TlBiS2 [R-3m] by an optimally tuned hybrid (PBE-based) => SR exact-exchange weight from optimal tuning 17.9 %, Wannier spread Ω of the orbital used for tuning 3.62 Å²
3C-SiC, -1% axial strain in the [110] direction by DFT-HSE06 => computed electronic band gap 2.15 eV; vs lab value: unstrained SiC (3C, F-43m): band gap 2.36 eV (approximate)